bixbyite In2O3 (Ia-3): calculated and measured properties

Heat capacity at 300 K
- lab: 92 J/(mol K) (heat capacity, 298.15 K)
- lab: 22.4 cal/(mol K) (heat capacity, single crystal, 273 to 373 K, mean over the temperature range)
- lab: 92.11 J/(mol K) (heat capacity, 298 K)
- lab: 93.78 J/(mol K) (heat capacity, 298 K)
- calculated, DFT-r2SCAN: 100.5 J/(K mol In2O3)

Bulk modulus
- lab: 194.24 GPa (cubic)
- calculated, DFT-r2SCAN: 169 GPa
- calculated, r²SCAN+D4: 172 GPa
- calculated, PBE0: 173 GPa
- calculated, B3LYP: 158 GPa
- calculated, DFT (LDA): 174 GPa
- calculated, DFT-HSE06: 171 GPa
- calculated, LAK: 163 GPa
- calculated, DFT-PBE: 143 GPa
- calculated, DFT-PBEsol: 159 GPa
- calculated, r²SCAN+rVV10: 174 GPa
- calculated, PET-OMAD, Reuss's bound at 300 K, on a structure that the potential relaxed and DFT didn't: 148 GPa
- calculated, r²SCAN, Reuss's bound at 300 K: 163 GPa
- calculated, BEEF-vdW: 138 GPa
- calculated, PET-MAD, Reuss's bound at 300 K, on a structure that the potential relaxed and DFT didn't: 157 GPa